formula	space group	functional	result
NiNbSb	Pnma, No. 62	r2SCAN	formation energy relative to the convex hull 90 meV per atom; atomization energy per atom 4.81 eV atom⁻¹; density of states at the Fermi level 0.12 per eV per atom; bare Sommerfeld coefficient 0.84 mJ/(mol K²); D_calc 9.15 g/cm^3; energy of formation including the spin-orbit interaction -0.268 eV atom⁻¹
Pd8Ge2Sb	C2/m, No. 12	r2SCAN	formation energy relative to the convex hull 13 meV per atom; atomization energy per atom 4.37 eV atom⁻¹; density of states at the Fermi level 0.40 per eV per atom; bare Sommerfeld coefficient 10.3 mJ/(mol K²); D_calc 10.73 g/cm^3; energy of formation including the spin-orbit interaction -0.442 eV atom⁻¹
GaAuZr	P-6m2, No. 187	r2SCAN	formation energy relative to the convex hull 0.0 meV per atom; atomization energy per atom 4.66 eV atom⁻¹; density of states at the Fermi level 0.30 per eV per atom; bare Sommerfeld coefficient 2.13 mJ/(mol K²); D_calc 10.7 g/cm^3; energy of formation including the spin-orbit interaction -0.713 eV atom⁻¹
Ga4FeLa	Pmma, No. 51	r2SCAN	formation energy relative to the convex hull 107 meV per atom; atomization energy per atom 3.71 eV atom⁻¹; density of states at the Fermi level 0.39 per eV per atom; bare Sommerfeld coefficient 5.46 mJ/(mol K²); D_calc 7.13 g/cm^3
Ga5Pt2Sc5	C2/m, No. 12	r2SCAN	formation energy relative to the convex hull 60 meV per atom; atomization energy per atom 4.68 eV atom⁻¹; density of states at the Fermi level 0.48 per eV per atom; bare Sommerfeld coefficient 13.7 mJ/(mol K²); D_calc 7.25 g/cm^3; energy of formation including the spin-orbit interaction -0.869 eV atom⁻¹
CaPd6Bi4	P-6m2	r2SCAN	formation energy relative to the convex hull 84 meV per atom; atomization energy per atom 3.59 eV atom⁻¹; density of states at the Fermi level 0.43 per eV per atom; bare Sommerfeld coefficient 11.2 mJ/(mol K²); D_calc 10.71 g/cm^3; energy of formation including the spin-orbit interaction -0.285 eV atom⁻¹
DyNi3Al9	R32	r2SCAN	formation energy relative to the convex hull 0.0 meV per atom; density of states at the Fermi level 0.17 per eV per atom; bare Sommerfeld coefficient 5.3 mJ/(mol K²); D_calc 4.68 g/cm^3
Mg3MnCo2	Fd-3m	r2SCAN	formation energy relative to the convex hull 102 meV per atom; atomization energy per atom 2.94 eV atom⁻¹; density of states at the Fermi level 0.64 per eV per atom; bare Sommerfeld coefficient 9.00 mJ/(mol K²); D_calc 4.27 g/cm^3
ScZrTe2	P4mm	r2SCAN+rVV10	formation energy relative to the convex hull 73 meV per atom; atomization energy per atom 4.96 eV atom⁻¹; density of states at the Fermi level 0.19 per eV per atom; bare Sommerfeld coefficient 1.84 mJ/(mol K²); D_calc 6.27 g/cm^3; energy of formation including the spin-orbit interaction -1.154 eV atom⁻¹
BaSrAuAl	R3m	r2SCAN+rVV10	formation energy relative to the convex hull 64 meV per atom; atomization energy per atom 3.41 eV atom⁻¹; density of states at the Fermi level 0.76 per eV per atom; bare Sommerfeld coefficient 7.20 mJ/(mol K²); D_calc 4.98 g/cm^3; energy of formation including the spin-orbit interaction -0.493 eV atom⁻¹
Zn4RuNb	F-43m, No. 216	r2SCAN	formation energy relative to the convex hull 72 meV per atom; atomization energy per atom 3.25 eV atom⁻¹; density of states at the Fermi level 0.47 per eV per atom; bare Sommerfeld coefficient 6.72 mJ/(mol K²); D_calc 9.15 g/cm^3
ordered RhIn0.75Ga0.25	P4/mmm, No. 123	r2SCAN	formation energy relative to the convex hull 6 meV per atom; atomization energy per atom 4.54 eV atom⁻¹; density of states at the Fermi level 0.29 per eV per atom; bare Sommerfeld coefficient 1.36 mJ/(mol K²); D_calc 10.9 g/cm^3
FeTaTi3	C2/m, No. 12	r2SCAN	formation energy relative to the convex hull 73 meV per atom; atomization energy per atom 5.36 eV atom⁻¹; density of states at the Fermi level 1.12 per eV per atom; bare Sommerfeld coefficient 13.20 mJ/(mol K²); D_calc 8.04 g/cm^3; energy of formation including the spin-orbit interaction -0.025 eV atom⁻¹
In2Pd2Ti	Pmmn, No. 59	r2SCAN	formation energy relative to the convex hull 43 meV per atom; atomization energy per atom 4.05 eV atom⁻¹; density of states at the Fermi level 0.47 per eV per atom; bare Sommerfeld coefficient 5.55 mJ/(mol K²); D_calc 8.55 g/cm^3
MgNiAl3	Pnma	r2SCAN	formation energy relative to the convex hull 35 meV per atom; atomization energy per atom 3.73 eV atom⁻¹; density of states at the Fermi level 0.28 per eV per atom; bare Sommerfeld coefficient 3.30 mJ/(mol K²); D_calc 3.36 g/cm^3
Ru2VSc	Fm-3m, No. 225	r2SCAN	formation energy relative to the convex hull 21 meV per atom; atomization energy per atom 5.82 eV atom⁻¹; density of states at the Fermi level 0.19 per eV per atom; bare Sommerfeld coefficient 1.80 mJ/(mol K²); D_calc 8.48 g/cm^3
Ce3NS3	Pnma, No. 62	r2SCAN	formation energy relative to the convex hull 0.0 meV per atom; atomization energy per atom 5.93 eV atom⁻¹; density of states at the Fermi level 0.34 per eV per atom; bare Sommerfeld coefficient 5.60 mJ/(mol K²); D_calc 5.41 g/cm^3
Ti5Sn3P	P63/mcm	r2SCAN	formation energy relative to the convex hull 0.0 meV per atom; atomization energy per atom 4.73 eV atom⁻¹; density of states at the Fermi level 0.56 per eV per atom; bare Sommerfeld coefficient 11.97 mJ/(mol K²); D_calc 6.50 g/cm^3; energy of formation including the spin-orbit interaction -0.666 eV atom⁻¹
TcCl4F	P-1, No. 2	r2SCAN+rVV10	formation energy relative to the convex hull 10 meV per atom; atomization energy per atom 3.30 eV atom⁻¹; density of states at the Fermi level 0.33 per eV per atom; bare Sommerfeld coefficient 4.74 mJ/(mol K²); D_calc 3.05 g/cm^3
Ru3NbSc2	Cmmm, No. 65	r2SCAN	formation energy relative to the convex hull 7 meV per atom; atomization energy per atom 6.19 eV atom⁻¹; density of states at the Fermi level 0.28 per eV per atom; bare Sommerfeld coefficient 3.96 mJ/(mol K²); D_calc 8.35 g/cm^3
Sr4GaAl3	Pmm2	r2SCAN	formation energy relative to the convex hull 40 meV per atom; atomization energy per atom 2.88 eV atom⁻¹; density of states at the Fermi level 0.78 per eV per atom; bare Sommerfeld coefficient 14.72 mJ/(mol K²); D_calc 3.14 g/cm^3
Ga5RhZr	P4/mmm, No. 123	r2SCAN	formation energy relative to the convex hull 0.0 meV per atom; atomization energy per atom 4.17 eV atom⁻¹; density of states at the Fermi level 0.31 per eV per atom; bare Sommerfeld coefficient 5.11 mJ/(mol K²); D_calc 7.66 g/cm^3
Pd3SrBa7	Cm, No. 8	r2SCAN+rVV10	formation energy relative to the convex hull 8 meV per atom; atomization energy per atom 3.15 eV atom⁻¹; density of states at the Fermi level 0.49 per eV per atom; bare Sommerfeld coefficient 12.6 mJ/(mol K²); D_calc 4.31 g/cm^3
LaPt2Zn2	I4/mmm	r2SCAN	formation energy relative to the convex hull 0.0 meV per atom; atomization energy per atom 4.54 eV atom⁻¹; density of states at the Fermi level 0.40 per eV per atom; bare Sommerfeld coefficient 4.75 mJ/(mol K²); D_calc 11.29 g/cm^3; energy of formation including the spin-orbit interaction -0.870 eV atom⁻¹
CuRhTi4	Cmmm, No. 65	r2SCAN	formation energy relative to the convex hull 16 meV per atom; atomization energy per atom 5.05 eV atom⁻¹; density of states at the Fermi level 0.46 per eV per atom; bare Sommerfeld coefficient 6.48 mJ/(mol K²); D_calc 6.51 g/cm^3
Ag6Pt7	R-3m, No. 166	r2SCAN	formation energy relative to the convex hull 66 meV per atom; atomization energy per atom 4.39 eV atom⁻¹; density of states at the Fermi level 0.47 per eV per atom; bare Sommerfeld coefficient 14.4 mJ/(mol K²); D_calc 15.07 g/cm^3; energy of formation including the spin-orbit interaction 0.008 eV atom⁻¹
NbZrN2	Pbcm, No. 57	r2SCAN	formation energy relative to the convex hull 65 meV per atom; atomization energy per atom 7.01 eV atom⁻¹; density of states at the Fermi level 0.32 per eV per atom; bare Sommerfeld coefficient 2.96 mJ/(mol K²); D_calc 7.78 g/cm^3
LaMg4Ni2	Cmmm	r2SCAN	formation energy relative to the convex hull 61 meV per atom; atomization energy per atom 2.98 eV atom⁻¹; density of states at the Fermi level 0.59 per eV per atom; bare Sommerfeld coefficient 9.80 mJ/(mol K²); D_calc 4.11 g/cm^3
Y2Nb4Ga3C3	C2/c	r2SCAN	formation energy relative to the convex hull 34 meV per atom; atomization energy per atom 6.13 eV atom⁻¹; density of states at the Fermi level 0.44 per eV per atom; bare Sommerfeld coefficient 12.4 mJ/(mol K²); D_calc 6.92 g/cm^3
Al2Zn2Au4Ba3	P-3m1, No. 164	r2SCAN	formation energy relative to the convex hull 92 meV per atom; atomization energy per atom 3.27 eV atom⁻¹; density of states at the Fermi level 0.58 per eV per atom; bare Sommerfeld coefficient 15.1 mJ/(mol K²); D_calc 7.72 g/cm^3; energy of formation including the spin-orbit interaction -0.566 eV atom⁻¹
InRh5Sc4	P4/mmm, No. 123	r2SCAN	formation energy relative to the convex hull 37 meV per atom; atomization energy per atom 5.55 eV atom⁻¹; density of states at the Fermi level 0.22 per eV per atom; bare Sommerfeld coefficient 5.1 mJ/(mol K²); D_calc 8.14 g/cm^3
Mg24Sc5	I-43m, No. 217	r2SCAN	formation energy relative to the convex hull 11 meV per atom; atomization energy per atom 2.12 eV atom⁻¹; density of states at the Fermi level 0.60 per eV per atom; bare Sommerfeld coefficient 41.2 mJ/(mol K²); D_calc 2.02 g/cm^3